Simulation summary

[r2SCAN+rVV10] ZnSnSbP [Cc, No. 9]: unit cell volume = 421.3 Å³, number of formula units Z = 4
[MACE-MPA-0 (machine-learned potential)] Rb2YScS4 [P2/m]: unit cell volume (Z = 1) = 210.1 Å³
[MACE-MPA-0 (machine-learned potential)] CsKAcBiTe₄ [P2/m, No. 10]: unit cell volume (Z = 1) = 342.6 Å³
[r²SCAN] Al₂O₂Te [Cmc2₁, No. 36]: unit cell volume = 343.0 Å³, number of formula units Z = 4, volume per atom = 17.15 Å³
[MS2] alpha-sodium metaaluminate: unit cell volume (hexagonal axes, 12 atoms) = 112.3 Å³
[GGA-PBE] ZrSn₂ [Fddd, No. 70]: unit cell volume (Z = 8) = 555.3 Å³
[GGA-PBEsol] SrBaF₄ [P4/mmm, No. 123]: unit cell volume = 106.1 Å³, number of formula units Z = 1, volume per atom = 17.69 Å³
[rev-vdW-DF2] tin(II) sulfide (SnS) [P4/nmm, No. 129]: unit cell volume = 100.6 Å³, number of formula units Z = 2
[r²SCAN] Ba8Al3 [P-1]: unit cell volume (22 atoms) = 981.0 Å³
[r²SCAN] Ta₇AlC₈ [Fm3̄m, No. 225]: unit cell volume = 699.5 Å³, number of formula units Z = 4
[GGA-PBEsol] AgZrP₂ [P4/nmm, No. 129]: unit cell volume (8 atoms) = 130.8 Å³
[vdW-DF2] CdInPS [R3m, No. 160]: unit cell volume (hexagonal axes) = 339.3 Å³, number of atoms in the cell = 12
[GGA-PBEsol] Ca2Br3F [Pn-3m]: unit cell volume (Z = 2) = 310.7 Å³
[GGA-PBEsol] Cs2ThF6 [P-62m]: unit cell volume (9 atoms) = 170.2 Å³
[r²SCAN] Ti₂HgI₂Br₂ [C2/m, No. 12]: unit cell volume = 434.8 Å³, number of formula units Z = 2, volume per atom = 31.05 Å³
[PET-OMAD-S (machine-learned potential)] LiIn₂Ge₂ [I4₁/amd, No. 141]: unit cell volume = 449.8 Å³, number of formula units Z = 4, volume per atom = 22.49 Å³
[r²SCAN] YTi₂Fe₉ [P4/mbm, No. 127]: unit cell volume (Z = 2) = 336.5 Å³, volume per atom = 14.02 Å³
[MACE-MPA-0 (machine-learned potential)] wurtzite HgTe [P63mc]: unit cell volume (4 atoms) = 148.3 Å³, volume per atom = 37.09 Å³
[HSE] Fe₆In₂B [P6̄2m, No. 189]: unit cell volume = 125.7 Å³, number of formula units Z = 1
[GGA-PBEsol] potassium monoxide (K₂O) [Pnma, No. 62]: unit cell volume = 237.4 Å³, number of formula units Z = 4
[GGA-PBEsol] Ta₂Ti₃Mn [R3̄m, No. 166]: unit cell volume (hexagonal axes, 18 atoms) = 279.8 Å³
[DFT-LDA] Sr2HfZrS4O2 [C2/m]: unit cell volume = 383.7 Å³, number of formula units Z = 2
[r²SCAN] CeIr₂Al₅ [Immm, No. 71]: unit cell volume (Z = 2) = 290.1 Å³, volume per atom = 18.13 Å³
[r2SCAN-L] purple plague (AuAl2) [Fm-3m]: unit cell volume (Z = 4) = 218.0 Å³, volume per atom = 18.17 Å³